{"formula": "Sr-terminated SrHfO3 (010)–RuAl (110) interface", "xc": "r2SCAN+rVV10", "metal–substrate distance [Å]": 2.43}
{"formula": "YF3 (001)–Ti (0001) interface", "xc": "r2SCAN+rVV10", "metal–substrate distance [Å]": 1.70}
{"formula": "Co(0001) on NaF(110) (rock salt structure)", "xc": "r2SCAN+rVV10", "metal–substrate distance [Å]": 2.40}
{"formula": "polar orthorhombic hafnia-structured ZrO2 (110)–Ni (001) interface", "xc": "r2SCAN+rVV10", "metal–substrate distance [Å]": 1.98}
{"formula": "β-gallia-structured Al2O3 (100)–Al3Sc (111) interface", "xc": "r2SCAN+rVV10", "metal–substrate distance [Å]": 2.75}
{"formula": "rock salt-structured TaN (110)–Pd (111) interface", "xc": "r2SCAN+rVV10", "metal–substrate distance [Å]": 1.96}
{"formula": "PbF2 (110)–Cr (110) interface", "xc": "r2SCAN+rVV10", "metal–substrate distance [Å]": 1.42}
{"formula": "Ag(111) on HfO2(111) (baddeleyite structure)", "xc": "r2SCAN+rVV10", "metal–substrate distance [Å]": 2.21}
{"formula": "baddeleyite-structured HfO2 (001)–Ru (0001) interface", "xc": "r2SCAN+rVV10", "metal–substrate distance [Å]": 1.76}
{"formula": "Nb2O5 (100)–Pt (001) interface", "xc": "r2SCAN+rVV10", "metal–substrate distance [Å]": 1.89}
{"formula": "YAlO3 (001)–CuZn (110) interface", "xc": "r2SCAN+rVV10", "metal–substrate distance [Å]": 1.97}
{"formula": "VC (110)–Mg (0001) interface", "xc": "r2SCAN+rVV10", "metal–substrate distance [Å]": 1.80}
{"formula": "Cr(110) on ZnO(11−20) (wurtzite structure)", "xc": "r2SCAN+rVV10", "metal–substrate distance [Å]": 1.24}
{"formula": "TiN (001)–Zr (0001) interface", "xc": "r2SCAN+rVV10", "metal–substrate distance [Å]": 2.24}
{"formula": "Pd(001) on Al2O3(100) (β-gallia structure)", "xc": "r2SCAN+rVV10", "metal–substrate distance [Å]": 2.37}
{"formula": "Al3Sc(111) on TaN(001) (rock salt structure)", "xc": "r2SCAN+rVV10", "metal–substrate distance [Å]": 2.07}
{"formula": "YF3 (010)–Y (0001) interface", "xc": "r2SCAN+rVV10", "metal–substrate distance [Å]": 2.00}